When PbZnSeTe (Pmm2) is calculated with DFT (LDA), the unit-cell volume is 112.2 Å³ and the number of atoms in the cell is 4.